Simulation summary

Crystal, Symmetry, Method, Result
AgIrO3, P-1, r²SCAN, conventional cell volume 132.0 Å³; number of atoms in the cell 10
Sc2Ir, Fd-3m, r²SCAN, conventional cell volume (96 atoms) 1848 Å³
sodium cadmium sulfide Na8Cd3S7, "Cm, no. 8", r²SCAN, conventional cell volume 873.0 Å³; number of atoms in the cell 36
osmium aluminum boride OsAl2B2, "P4/mbm, no. 127", optB86b-vdW, conventional cell volume (Z = 2) 105.1 Å³